Computed values

chalcopyrite copper gallium disulfide (No. 122); DFT (PBE); magnetic moment 0.00 μB/formula unit
monoclinic Ge7O16Zr (No. 5); DFT (PBEsol); magnetic moment 0.00 μB/formula unit
orthorhombic B3Lu (No. 55); DFT (r2SCAN); magnetic moment 0.00 μB/formula unit
monoclinic BO4Rb3 (No. 14); hybrid DFT (HSE06); magnetic moment 0.00 μB/formula unit